| Compound | Symmetry | Theory | Result |
|---|---|---|---|
| Ti4NiAg | P4/mmm | EAM (force field) | volume of the conventional unit cell (6 atoms) 99.92 Å³; volume per atom 16.65 Å³ |
| Ba2Zn3Bi4 | Cmce, No. 64 | r2SCAN+rVV10 | volume of the conventional unit cell (36 atoms) 1035 Å³ |
| Zr3Al | Pm-3m, No. 221 | r2SCANh | unit cell volume 83.60 Å³; number of formula units Z 1 |
| Fe2Co3Pd2 | C2/m, No. 12 | EAM (force field) | cell volume V (Z = 2) 174.4 Å³ |
| K2Lu4TaNbO12 | Cm | BEEF-vdW | volume of the unit cell 563.4 Å³; number of formula units Z 2 |
| CuZn | P2_13, No. 198 | PBEsol | unit cell volume 101.1 Å³; number of atoms in the cell 8 |
| LuMn2Al5 | I4/mmm, No. 139 | r2SCAN | cell volume 255.8 Å³; number of formula units Z 2 |
| orthorhombic CsPbBr3 | Pnma | PBEsol | conventional cell volume (Z = 4) 732.1 Å³ |
| La2IrPd | Fm-3m, No. 225 | r2SCAN | conventional cell volume 378.8 Å³; number of atoms in the cell 16 |
| ordered MgS0.25Se0.75 | P-6m2, No. 187 | PET-OMat-S (machine-learned potential) | unit cell volume (8 atoms) 194.1 Å³; volume per atom 24.26 Å³ |
| MnHf2N4 | Pnnm, No. 58 | r2SCAN | unit-cell volume (Z = 4) 321.7 Å³ |
| BaSrAsBr | R3m | PBEsol | volume of the conventional unit cell (hexagonal axes) 416.5 Å³; number of formula units Z 3; volume per atom 34.71 Å³ |